Computed values

| formula | method | shortest interatomic distance across the interface [Å] | interfacial dipole [eV] |
|---|---|---|---|
| WSi$_2$(101)/LaYO$_3$(001) interface | r²SCAN+rVV10 | 1.70 | 2.90 |